- Cs2Cm2O5 (C2/m): r2SCAN volumetric mass density 7.39 g/cm3, formation energy with respect to competing phases 44 meV per atom, atomisation energy per atom 4.99 eV per atom, density of states at the Fermi level 0.27 per eV per atom
- amorphous Si72Ca17Al11 oxynitride with 59% N: r2SCAN+rVV10 (remark: a learned potential made the glass) harmonic phonon specific heat at 100 K 0.214 J/g·K, harmonic phonon specific heat at 150 K 0.366 J/g·K, harmonic phonon specific heat at 200 K 0.500 J/g·K, harmonic phonon specific heat at 250 K 0.613 J/g·K, harmonic phonon specific heat at 300 K 0.707 J/g·K, harmonic phonon specific heat at 400 K 0.846 J/g·K